r2SCAN+rVV10 run on NaAcSb2S (space group P4/nmm) finished: net magnetic moment = 0.00 μB/formula unit
r²SCAN run on CaRuF6 (space group R-3) finished: magnetic moment per formula unit = 2.0 μB
r2SCAN+rVV10 run on Ra2PO2N2H (space group Cmc2_1) finished: M_tot per f.u. = 0.00 μB
GGA-PBE run on NaTiNBr (space group R3m) (remark: another spin order may be lower) finished: magnetic moment per formula unit = 0.95 μB
r²SCAN run on Sc3Hf8Cu8 (space group I4/mmm) finished: total spin moment = 0.00 μB per formula unit
r2SCAN+rVV10 run on K6TcP4 (space group P6_3mc) finished: magnetic moment per formula unit = 1.00 μB
r²SCAN run on L12 HfAl3 finished: total magnetic moment = 0.00 μB per formula unit
PBE0 run on Rb7Mn8F23 (space group Amm2) finished: net magnetic moment = 0.00 μB/formula unit
HSE06+D3 run on EuVO4 (space group I41/amd) finished: net magnetic moment = 6.0 μB per formula unit
r2SCAN+rVV10 run on Fr2Sr2Ta3O10 (space group I4/mmm) finished: net moment = 0.00 μB/formula unit
r2SCAN+U run on LaBiO3 (space group C2/m) finished: magnetic moment per formula unit = 0.00 μB
r²SCAN run on SnSi2P3 (space group P4/m) finished: total spin moment per formula unit = 0.00 μB